Computed values

| Compound | Symmetry | Theory | Remark | Result |
|---|---|---|---|---|
| HfZr₂TiS₈ | C222 | GFN1-xTB (tight binding) | doubtful: it relaxed to a cell whose proportions differ from the given one's by over 8% | unit cell volume (24 atoms) 556.1 Å³ |
| MgTaIr₂ | Fm3̄m | PBEsol | - | unit cell volume 245.3 Å³; number of formula units Z 4 |